Calculated properties

formula, space group, method, result
ThAg2Tl2S4, C2/m, r2SCAN + spin-orbit coupling, spin-splitting energy ΔE (VB) 0.00 meV; coefficient α of the SOC-induced valence-band spin splitting 0.00 eV Å; conduction-band spin splitting 0.00 meV; conduction-band spin-splitting constant α 0.00 eV Å
TaAuK2S4, Fddd, r2SCAN + spin-orbit coupling, spin-splitting energy ΔE (VB) 0.00 meV; coefficient α of the SOC-induced valence-band spin splitting 0.00 eV Å; conduction-band spin splitting 0.00 meV; conduction-band spin-splitting constant α 0.00 eV Å
ZrCaO3, I4/mcm, r2SCAN + spin-orbit coupling, spin-splitting energy ΔE (VB) 0.00 meV; coefficient α of the SOC-induced valence-band spin splitting 0.00 eV Å; conduction-band spin splitting 0.00 meV; conduction-band spin-splitting constant α 0.00 eV Å
MgGa2SnN4, I-42m, r2SCAN + spin-orbit coupling, spin-splitting energy ΔE (VB) 0.00 meV; conduction-band spin splitting 0.00 meV
C6H14Mo2N2O8S4Zn, P21, r2SCAN + spin-orbit coupling, spin-splitting energy ΔE (VB) 3 meV; conduction-band spin splitting 22 meV; conduction-band spin-splitting constant α 0.13 eV Å
BiAgOSe, P4/nmm, r2SCAN + spin-orbit coupling, spin-splitting energy ΔE (VB) 0.00 meV; coefficient α of the SOC-induced valence-band spin splitting 0.00 eV Å; conduction-band spin splitting 0.00 meV; conduction-band spin-splitting constant α 0.00 eV Å
NbI2Br2, Immm, r2SCAN + spin-orbit coupling, spin-splitting energy ΔE (VB) 0.00 meV; coefficient α of the SOC-induced valence-band spin splitting 0.00 eV Å; conduction-band spin splitting 0.00 meV; conduction-band spin-splitting constant α 0.00 eV Å
CdHF3, P21/c, r2SCAN + spin-orbit coupling, spin-splitting energy ΔE (VB) 0.00 meV; coefficient α of the SOC-induced valence-band spin splitting 0.00 eV Å; conduction-band spin splitting 0.00 meV; conduction-band spin-splitting constant α 0.00 eV Å
C8H3F2NO, P212121, r2SCAN + spin-orbit coupling, spin-splitting energy ΔE (VB) 0.00 meV; conduction-band spin splitting 0.00 meV
W2LaCsO8, C2/c, r2SCAN + spin-orbit coupling, spin-splitting energy ΔE (VB) 0.00 meV; coefficient α of the SOC-induced valence-band spin splitting 0.00 eV Å; conduction-band spin splitting 0.00 meV; conduction-band spin-splitting constant α 0.00 eV Å
Zn3Sn2O7, Cmc21, r2SCAN + spin-orbit coupling, spin-splitting energy ΔE (VB) 0.00 meV; conduction-band spin splitting 0.00 meV
La2PbBr8, C2/m, r2SCAN + spin-orbit coupling, spin-splitting energy ΔE (VB) 0.00 meV; coefficient α of the SOC-induced valence-band spin splitting 0.00 eV Å; conduction-band spin splitting 0.00 meV; conduction-band spin-splitting constant α 0.00 eV Å